First-principles data

With r2SCAN+rVV10, we obtain for Sb4Te3 (R-3m, #166) a plasmonic figure of merit −ε′/ε″ at 633 nm of 0.13, a solar absorptance of an opaque sample of 32 %, a light transmittance τv of a 10 nm layer of 8 %, an energy width ΔE of the hyperbolic window of 0.00 eV and an average interband ε₂ between 800 and 2500 nm of 42.

Calculations on CeMgGa (P-62m) with DFT-r2SCAN yield a plasmonic figure of merit −ε′/ε″ at 633 nm of 0.19, a solar absorptance of an opaque sample of 41 %, a light transmittance τv of a 10 nm layer of 21 %, an energy width ΔE of the hyperbolic window of 0.00 eV and an average interband ε₂ between 800 and 2500 nm of 37.

Calculations on La2AgAuSn2 (P3m1, #156) with DFT-r2SCAN yield a plasmonic figure of merit −ε′/ε″ at 633 nm of 0.18, a solar absorptance of an opaque sample of 46 %, a light transmittance τv of a 10 nm layer of 25 %, an energy width ΔE of the hyperbolic window of 0.00 eV and an average interband ε₂ between 800 and 2500 nm of 19.

With DFT-r2SCAN, we obtain for ScMgIr (I4mm, #107) a plasmonic figure of merit −ε′/ε″ at 633 nm of 0.04, a solar absorptance of an opaque sample of 44 %, a light transmittance τv of a 10 nm layer of 34 %, an energy width ΔE of the hyperbolic window of 0.00 eV and an average interband ε₂ between 800 and 2500 nm of 49.